| Compound | Space group | Method | Result |
|---|---|---|---|
| GaIn5N6 | #8 | PBEsol | unit cell volume (24 atoms) 352.3 Å³ |
| delafossite CuAlO2 | R-3m | HSE03 | cell volume V (hexagonal axes) 119.6 Å³; number of atoms in the cell 12; volume per atom 9.968 Å³ |
| MgPt7 | Fm-3m | r²SCAN+rVV10 | unit cell volume (32 atoms) 481.3 Å³; volume per atom 15.04 Å³ |
| Bi2Pb2Se5 | #164 | vdW-DF-cx | volume of the conventional unit cell (9 atoms) 256.1 Å³ |
| PtSnTiS6 | #8 | rev-vdW-DF2 | cell volume (18 atoms) 363.9 Å³ |
| Zr8Si | #139 | PBEsol | cell volume (18 atoms) 376.6 Å³ |
| Zn2AgAu2Sr | #164 | r²SCAN | conventional cell volume (Z = 1) 124.2 Å³ |
| X1-Nd2SiO5 | - | r²SCAN | volume of the conventional unit cell (Z = 4) 442.9 Å³; volume per atom 13.84 Å³ |